Within PBEsol, ScAg₄Al (No. 216) is found to have a unit cell volume (Z = 4) of 433.9 Å³.
Within LDA, InGa₄P₂Sb₃ (No. 160) is found to have a unit cell volume (hexagonal axes) of 774.9 Å³ and a number of formula units Z of 3.
GaO(OH) (gallium oxyhydroxide) (No. 160) was studied in r2SCAN, where its unit cell volume (hexagonal axes, Z = 3) equals 105.6 Å³.
Within r2SCAN, IrRu₄Ag (No. 156) is found to have a unit cell volume of 85.29 Å³ and a number of formula units Z of 1.
Within PBE, YZr (No. 221) is found to have a unit cell volume of 54.10 Å³, a number of formula units Z of 1 and a volume per atom of 27.05 Å³.
CaMg₂NSb (No. 123) was studied in rVV10, where its unit cell volume (5 atoms) equals 95.33 Å³ and its volume per atom equals 19.07 Å³.
CaBiI (No. 12) was studied in r²SCAN+rVV10, where its unit cell volume (Z = 4) equals 459.8 Å³ and its volume per atom equals 38.32 Å³.
BaGa2Ge2O8 (P21/c) was studied in HSE06+D3, where its unit cell volume (Z = 4) equals 802.4 Å³ and its volume per atom equals 15.43 Å³.
cubic aluminium phosphide was studied in PBE, where its unit cell volume (Z = 4) equals 166.9 Å³.
Within PBEsol, MnNbN (No. 129) is found to have a unit cell volume (Z = 2) of 64.62 Å³.
Within SevenNet-l3i5 (machine-learned potential), HgZn7SeS7 (Pm) is found to have a unit cell volume of 343.6 Å³ and a number of formula units Z of 1.
TiRuAl₂ (No. 123) was studied in PET-OMAD-S (machine-learned potential), where its unit cell volume (4 atoms) equals 58.72 Å³.
alpha-boron was studied in CHGNet 0.3.0 (machine-learned potential), where its unit cell volume (hexagonal axes, 36 atoms) equals 263.1 Å³.
FeCoPt (No. 156) was studied in PBEsol, where its unit cell volume (3 atoms) equals 37.75 Å³.
rock-salt TiN (Fm-3m) was studied in LAK, where its unit cell volume (Z = 4) equals 78.25 Å³ and its volume per atom equals 9.782 Å³.
Within r2SCAN, La₅CuCd₄ (No. 123) is found to have a unit cell volume (Z = 1) of 290.1 Å³.
Within TPSS, Li₅TlO₄ (No. 10) is found to have a unit cell volume (10 atoms) of 98.91 Å³.
Within r2SCAN, alpha-hafnium is found to have a unit cell volume of 44.52 Å³, a number of atoms in the cell of 2 and a volume per atom of 22.26 Å³.
Pd₅Zn₄Al (No. 123) was studied in r2SCAN, where its unit cell volume equals 139.7 Å³ and its number of formula units Z equals 1.
Mn5CP2 (C2/m) was studied in r²SCAN+rVV10, where its unit cell volume equals 1773 Å³ and its number of formula units Z equals 20.
NiAs2 (C2/c) was studied in r2SCAN, where its unit cell volume (12 atoms) equals 212.2 Å³ and its volume per atom equals 17.68 Å³.
IrVO₃ (No. 162) was studied in r²SCAN+U, where its unit cell volume equals 828.8 Å³ and its number of formula units Z equals 16.
Within PBEsol, Cd4HgS3Se2 (R3m) is found to have a unit cell volume (hexagonal axes) of 788.3 Å³, a number of formula units Z of 3 and a volume per atom of 26.28 Å³.
Within PBEsol, Mg₄IrCu (No. 97) is found to have a unit cell volume (Z = 2) of 214.4 Å³ and a volume per atom of 17.87 Å³.